First-principles data

Compound & Symmetry & System & Functional & Result \\
\hline
Cu3VSeS3 & R3m & (10-11) surface, ending in half a plane of Cu over 2 S, from the bulk band edges & DFT-HSE06 & VBM depth below vacuum 4.91 eV \\
realgar (As4S4) & P21/c & P_S center & the study of a defect (r²SCAN+rVV10, against HSE06's band edges) & E_f(defect) at EF = (EV + EC)/2 for the most favorable chemical potentials 0.89 eV \\
moganite (SiO2) & - & - & DFT-r2SCAN & mean onsite force constant of the silicon atoms 788 N/m; mean onsite force constant of the oxygen atoms 418 N/m \\
Ga2 Mn1 S4 & I-42m & - & DFT-r2SCAN & pressure coefficient of the band gap dE_g/dP 22.4 meV/GPa; calculated band-gap deformation potential dE_g/d ln V -1.04 eV; calculated hydrostatic deformation potential of the lowest direct gap (dE/d ln V) -1.04 eV; normalized volume derivative of the magnetic moment, (V/M)(dM/dV) 0.03; bulk modulus −V(∂P/∂V) 46.3 GPa \\